Simulation summary

With r2SCAN, we obtain for ZnS (zinc sulfide) (P3m1) a unit cell volume of 391.4 Å³ and a number of atoms in the cell of 20. Calculations on Zn3P2 (zinc phosphide) (Pn-3m) with PBE+rVV10L yield a unit cell volume (Z = 2) of 183.6 Å³. With r2SCAN, we obtain for Cu3NiTe2Se2 (Cmm2) a unit cell volume (16 atoms) of 354.0 Å³ and a volume per atom of 22.12 Å³. Calculations on FeCu3C6N6 (P-31m) with r2SCAN yield a unit cell volume (Z = 1) of 255.7 Å³. With r2SCAN, we obtain for BaReO3 (Pm-3m) a unit cell volume of 66.10 Å³ and a number of formula units Z of 1. With PBEsol, we obtain for AuSn2Bi3 (Cc) a unit cell volume of 877.7 Å³ and a number of atoms in the cell of 24. With PET-OMat-S (machine-learned potential), we obtain for CaLaAlSi (Amm2) a unit cell volume of 213.9 Å³, a number of formula units Z of 2 and a volume per atom of 26.74 Å³. Calculations on SnGe6Se3S2Te2 (Imm2) with r2SCAN yield a unit cell volume of 694.3 Å³ and a number of atoms in the cell of 28. With r2SCAN+rVV10, we obtain for CaO3 (Aea2) a unit cell volume (Z = 4) of 189.8 Å³ and a volume per atom of 11.86 Å³. With HSE06, we obtain for LaZnSn2 (P4/nmm) a unit cell volume of 206.4 Å³ and a number of formula units Z of 2. Calculations on Lu4AgCu3O12 (Pm) with PBEsol yield a unit cell volume of 234.4 Å³ and a number of atoms in the cell of 20. With PBEsol, we obtain for Mn2ZnS3 (Immm) (remark: not the ground state) a unit cell volume of 185.9 Å³ and a number of atoms in the cell of 12. Calculations on LiYW2O8 (P2/c) with r2SCAN yield a unit cell volume (Z = 2) of 291.8 Å³ and a volume per atom of 12.16 Å³. Calculations on Hf2RuNi (P4/mmm) with PBE yield a unit cell volume (Z = 1) of 66.77 Å³. With r2SCAN, we obtain for CaZnWO5 (C2/m) a unit cell volume (Z = 4) of 541.4 Å³ and a volume per atom of 16.92 Å³. With HSE06+D3, we obtain for CSe2 (carbon diselenide) (Pa-3) a unit cell volume of 414.1 Å³, a number of formula units Z of 4 and a volume per atom of 34.51 Å³. Calculations on Heusler Ni2HfGa with PBEsol yield a unit cell volume (Z = 4) of 216.2 Å³. Calculations on Au2IrWSe6 (P21/m) with r2SCAN+rVV10 yield a unit cell volume of 1741 Å³ and a number of formula units Z of 8. With r2SCAN+rVV10, we obtain for Na2ZnTe2 (Ibam) a unit cell volume of 564.4 Å³ and a number of formula units Z of 4. Calculations on CdHg3SSe3 (Amm2) with SCAN+rVV10 yield a unit cell volume of 445.4 Å³, a number of atoms in the cell of 16 and a volume per atom of 27.84 Å³. With HSE06, we obtain for SiO2 (silica) (Ama2) a unit cell volume (24 atoms) of 372.5 Å³ and a volume per atom of 15.52 Å³. Calculations on stannite-type Cu2FeGeS4 with r2SCAN yield a unit cell volume (16 atoms) of 294.6 Å³. With PBEsol, we obtain for Al5InP6 (Cm) a unit cell volume of 509.4 Å³ and a number of formula units Z of 2. With PBE, we obtain for HfTi3O8 (Pmmm) a unit cell volume of 134.5 Å³ and a number of formula units Z of 1. With r2SCANh, we obtain for K2LiYP2 (P-4m2) a unit cell volume (Z = 1) of 161.5 Å³. Calculations on InGa5P3Sb3 (P3m1) with PET-MAD-S 1.6+D3(BJ) (machine-learned potential) yield a unit cell volume (Z = 1) of 298.8 Å³. Calculations on Mg3AsClI2 (Pm) with TM yield a unit cell volume of 222.3 Å³ and a number of formula units Z of 1. With PBEsol, we obtain for Fe5Ga2Si (R-3m) a unit cell volume (hexagonal axes) of 264.5 Å³ and a number of atoms in the cell of 24. With vdW-DF-cx, we obtain for Pb2SSe (R-3m) a unit cell volume (hexagonal axes) of 335.1 Å³ and a number of formula units Z of 3. With LDA, we obtain for B82 Ni2In a unit cell volume of 78.51 Å³ and a number of formula units Z of 2. Calculations on ThAsS (P4/nmm) with PBEsol yield a unit cell volume of 130.0 Å³, a number of atoms in the cell of 6 and a volume per atom of 21.66 Å³. With PBEsol, we obtain for HfZr2NbO8 (P-4m2) a unit cell volume (Z = 1) of 129.8 Å³.